Computed values

formula	space group	case	method	remark	result
Zn0.31Sn0.28In0.24Si0.17O1.57 glass	-	-	r2SCAN meta-GGA	a learned potential made the glass	static relative permittivity 12.891
Pt3Pa2Li	C2/m, no. 12	-	r2SCAN meta-GGA	-	6d orbital population per Pa atom (occupied states) 3.2; DOS-weighted average of E − EF over occupied Pa 6d states -3.35 eV; 5f orbital population per Pa atom (occupied states) 1.6; DOS-weighted average of E − EF over occupied Pa 5f states -1.84 eV; 5d orbital population per Pt atom (occupied states) 8.7; DOS-weighted average of E − EF over occupied Pt 5d states -4.19 eV
Ag2TlCs2Br7	I4/mmm, no. 139	-	r²SCAN+rVV10	-	CIELAB lightness 25; CIE a* 32; b* (CIELAB color) 3; CIELAB chroma C* 32
MgPt6Zn	Fm-3m	-	WC	-	calculated band-gap energy 0.00 eV
Hf5ScP6	C2/m, no. 12	-	r2SCAN meta-GGA	-	partial DOS of Sc 3d states at EF per eV and Sc atom 0.48; partial DOS of Hf 5d states at EF per eV and Hf atom 0.60; partial DOS of P 3p states at EF per eV and P atom 0.11
Pt2Ru3Ta2	C2/m, no. 12	-	r2SCAN meta-GGA	-	R at λ = 450 nm 57 %; R at λ = 550 nm 59 %; R at λ = 633 nm 59 %; R at λ = 650 nm 60 %
Ti5C2N3	Immm, no. 71	-	optB86b-vdW	-	DOS within ~0.2 eV of EF 0.364 states/eV per atom
Pt2NiMg	P4/mmm, no. 123	-	r2SCAN meta-GGA	-	elastic constant C11 263 GPa; elastic constant C12 144 GPa; elastic constant C13 150 GPa; elastic constant C33 226 GPa; elastic constant C44 107 GPa; elastic constant C66 125 GPa
KCrSe2	R-3m	-	r2SCAN meta-GGA	-	phonon free energy Fph(50 K) 29 meV/atom; phonon free energy Fph(100 K) 25 meV/atom; phonon free energy Fph(200 K) 5 meV/atom; phonon free energy Fph(298 K) -25 meV/atom; phonon free energy Fph(600 K) -162 meV/atom; phonon free energy Fph(1000 K) -403 meV/atom
CoIrW2	I4/mmm, no. 139	-	HSE12s	-	DOS within ~0.2 eV of EF 0.351 states/eV per atom; average electron speed at the Fermi level 8.526 10⁵ m/s; isotropic shear modulus μ (Hill approximation) 177.2 GPa; Young's modulus (Voigt–Reuss–Hill average) 452.5 GPa; elastic stiffness coefficient c11 477.8 GPa; elastic stiffness coefficient c12 315.8 GPa
ordered MnGa0.2Al0.8	P4/mmm, no. 123	-	r2SCAN meta-GGA	-	calculated band-gap energy 0.00 eV
PuCe2K2S6	C2/m, no. 12	-	r²SCAN+rVV10	-	partial DOS of Ce 5d states at EF per eV and Ce atom 0.009; partial DOS of Ce 4f states at EF per eV and Ce atom 4.86; partial DOS of Pu 6d states at EF per eV and Pu atom 0.011; partial DOS of Pu 5f states at EF per eV and Pu atom 2.45; partial DOS of S 3p states at EF per eV and S atom 0.011
Nb2WTa5	Imm2	-	r2SCAN meta-GGA	-	crystallographic density Dx 14.93 g/cc; average nearest-neighbor distance 2.818 Å; lattice parameter a 3.279 Å; unit-cell parameter b 4.628 Å; c-axis length 18.68 Å; average distance from the Ta site to its 8 nearest neighbors 2.853 Å
NiTlKCl6	P-31c, no. 163	-	r²SCAN+U+rVV10	-	Ni atomic magnetic moment μ(Ni) 1.69 μ_B; Cl atomic magnetic moment μ(Cl) 0.04 μ_B
ZnBeSe2	Cm	-	r2SCAN meta-GGA	-	pressure coefficient of the band gap dE_g/dP 64.5 meV/GPa; calculated volumetric deformation potential of the energy gap -4.59 eV; calculated direct-gap volume deformation potential aV -4.59 eV; bulk modulus of elasticity 71.2 GPa
MgFeAl9	P63/mmc	-	r2SCAN meta-GGA	-	magnesium electric field gradient (Vzz) -0.19 ×10²¹ V/m²; (Vxx − Vyy)/Vzz at the Mg site 0.00; modulus of the magnesium nuclear quadrupole coupling e²Qq/h 0.896 MHz; highest pure quadrupole resonance frequency of magnesium 0.269 MHz; iron electric field gradient (Vzz) -1.66 ×10²¹ V/m²; (Vxx − Vyy)/Vzz at the Fe site 0.00
B2NAs	P-4m2, no. 115	under 2.5 GPa	DFT (PBEsol)	-	lowest zone-centre optic mode frequency (negative when imaginary) 304.5 1/cm
Hf3Sc3MnN8	R-3m, no. 166	-	r2SCAN meta-GGA	-	elastic shear modulus 166 GPa; Young's modulus of elasticity 399 GPa; ν 0.20; crystallographic density Dx 7.93 g/cc; bulk modulus of elasticity 225 GPa; A^U 0.06
Ga2Ni3V	P4/mmm, no. 123	-	r2SCAN meta-GGA	-	largest local spin moment inside an integration sphere 1.22 μ_B
diamond cubic Si	Fd-3m	Al on Si's site next to Pt on Si's site	HSE06 hybrid DFT	-	M_tot (q = +1) 0 μ_B; M_tot (q = 0) 1 μ_B
Sn2CdBeAs4	I-4, no. 82	-	r²SCAN+rVV10	-	B0 64 GPa
Ca3TeSe2	C2/m	-	r2SCAN meta-GGA	-	magnetic moment per atom 0.00 μ_B/atom
low-temperature germanium disulfide	Fdd2, no. 43	gallium substituting for germanium (Ga_Ge), site 8a: 0 0 0	r²SCAN+rVV10 with HSE06 band edges	further charges may be stable	emission bandwidth at 300 K for electron capture by a center of charge 0 0.52 eV
SnGa4Sb2Te	I-42m, no. 121	under 2 GPa	DFT-LDA	-	lowest zone-centre optic mode frequency (negative when imaginary) 46.15 1/cm